Computed values

MgNiPdF6 in P42nm, tetragonal, T = 300 K
functional: r2SCAN+U
50% thermal conductivity accumulation frequency: 70 cm^-1
90% thermal conductivity accumulation frequency: 167 cm^-1

CuBSeS in I212121, orthorhombic, T = 300 K
functional: r2SCAN meta-GGA
50% thermal conductivity accumulation frequency: 48 cm^-1
90% thermal conductivity accumulation frequency: 84 cm^-1

olivine-type Ca2SiSe4, T = 300 K
functional: r2SCAN+rVV10
50% thermal conductivity accumulation frequency: 35 cm^-1
90% thermal conductivity accumulation frequency: 106 cm^-1

Ba3Al2S6 in C2/c, monoclinic, T = 600 K
functional: r2SCAN+rVV10
50% thermal conductivity accumulation frequency: 32 cm^-1
90% thermal conductivity accumulation frequency: 110 cm^-1

SnS in P212121, orthorhombic, T = 300 K
functional: r2SCAN+rVV10
50% thermal conductivity accumulation frequency: 26 cm^-1
90% thermal conductivity accumulation frequency: 91 cm^-1

InAl3P4 in P-43m, cubic, T = 300 K
functional: r2SCAN meta-GGA
50% thermal conductivity accumulation frequency: 66 cm^-1
90% thermal conductivity accumulation frequency: 180 cm^-1

GaAl2N3 in Cm, at 600 K
functional: r2SCAN meta-GGA
50% thermal conductivity accumulation frequency: 104 cm^-1
90% thermal conductivity accumulation frequency: 303 cm^-1

PtTe2F in C2/m, monoclinic, T = 300 K
functional: r2SCAN+rVV10
50% thermal conductivity accumulation frequency: 49 cm^-1
90% thermal conductivity accumulation frequency: 85 cm^-1